Calculations on V2CrCsO7 [P2/c] with r2SCAN+U with the gap of HSE06, with independent particles yield a film's extinction coefficient k at 365 nm of 0.10 and a film's refractive index n at 365 nm of 2.47.